{"compound": "V8Pd", "space_group": "I4/mmm", "method": "HISS", "theoretical band gap [eV]": 0.0}
{"compound": "Pm-3m BaMoO3(110) on Pnma SrHfO3(001), fit 3", "method": "r2SCAN+rVV10", "remark": "this method failed a lab check: work of separation", "work of separation [J/m²]": 3.19}